Simulation summary

Formula & Symmetry & Theory & States at the Fermi level [per eV per atom] \\
\hline
GaSc$_3$Zn$_2$ & P$\bar{3}$m1, no. 164 & r2SCAN & 0.74 \\
Ag2Mn2InS6 & C2/m & r2SCAN & 0.29 \\
AsLa$_6$Sb$_2$Te$_3$ & C2/m, no. 12 & r²SCAN+rVV10 & 0.43 \\
CaCu$_3$Zn$_2$ & Cmcm, no. 63 & r2SCAN & 0.41 \\
Ni$_2$PdZn$_8$ & Cmmm, no. 65 & r2SCAN & 0.36 \\
Ga$_{11}$Sr$_3$ & Immm, no. 71 & r2SCAN & 0.33 \\
Al$_2$InPd$_3$Y$_3$ & Amm2, no. 38 & r2SCAN & 0.66 \\
Pd$_4$Y$_3$Zn$_2$ & C2/m, no. 12 & r2SCAN & 0.56 \\
BaBi$_3$Ca & Pnna, no. 52 & r²SCAN+rVV10 & 0.24 \\
BiLa$_4$Te$_3$ & R$\bar{3}$m, no. 166 & r²SCAN+rVV10 & 0.58 \\
Ga$_4$Ir$_2$YZr & Amm2, no. 38 & r2SCAN & 0.55 \\
Fe$_4$Pd$_5$Pt$_2$ & C2/m, no. 12 & r2SCAN & 0.59 \\
La$_4$SeSiTe$_2$ & P2/m, no. 10 & r²SCAN+rVV10 & 0.44 \\
Au$_2$P$_2$Sn & Cmcm, no. 63 & r2SCAN & 0.34 \\
AsPd$_2$Sr & Pnma, no. 62 & r2SCAN & 0.45 \\
Ag$_3$Cl$_2$F$_6$Ir & C2/m, no. 12 & r2SCAN & 0.071 \\
Cr$_3$MnRh$_4$ & I4/mmm, no. 139 & r2SCAN & 0.99 \\
Al$_3$FeIn$_2$Y$_3$ & P$\bar{6}$2m, no. 189 & r2SCAN & 0.28 \\
RhPd & P3m1 & r2SCAN & 1.57 \\
Dy$_2$InPd$_2$ & P4/mbm, no. 127 & r2SCAN & 0.50 \\
Ca$_2$LaOSn & P4/mmm, no. 123 & r2SCAN & 0.58 \\
Ca4AgInN2 & Amm2 & r2SCAN & 0.24 \\
InYZn & P$\bar{6}$m2, no. 187 & r2SCAN & 0.54 \\
In$_3$NbZr$_4$ & I4/mcm, no. 140 & r2SCAN & 0.57 \\